double perovskite Ca₂FeWO₆ [P2₁/c] by r²SCANh => unit-cell volume (Z = 2) 233.0 Å³
K₃FeF₆ [Fm3̄m] by r²SCAN+U => unit-cell volume (40 atoms) 678.4 Å³
TiAsTe [Immm] by rev-vdW-DF2 => unit-cell volume 242.3 Å³, number of atoms in the cell 12
zinc-blende HgTe by PET-MAD-S 1.6+D3(BJ) (machine-learned potential) => unit-cell volume (8 atoms) 279.1 Å³